With DFT-PBEsol, we obtain for Th3P4-type Hf3N4 (under uniaxial strain of +1.5% in the [110] direction) (remark: doubtful) a relative permittivity εr (electronic contribution, averaged over directions) of 11.63 and a static refractive index n(0) averaged over directions of 3.411.